Simulation summary

ZrNb$_{2}$WS$_{8}$ (space group Pmm2, #25) / PBEsol+DMFT / Sommerfeld coefficient γ 21.90 mJ/(mol K²)
WMnFeAl (space group F-43m) / PBEsol+DMFT / Sommerfeld coefficient γ 1.424 mJ/(mol K²)